| Compound | Symmetry | Case | Theory | Result |
|---|---|---|---|---|
| BaRhPuO6 | P-31c | - | r²SCAN+U | sizes of spin moments (with spin-orbit coupling, Pu) 1.34 μB |
| Sc4Mg3Ni(101) surface | P4/mmm | top layer half a layer of Mg, then Sc and Mg | DFT (r2SCAN) | outer atoms move out from slab middle (Mg) -0.13 Å |
| xenotime YPO4 | I41/amd | H interstitial defect | hybrid DFT (HSE06) | transition level above valence band (+1/-1) 4.86 eV; transition level below conduction band (+1/-1) 2.97 eV |
| La3Ru2Sn7 | Cmmm | - | DFT (r2SCAN) | mean interband ε2 from 800 to 2500 nm 31 |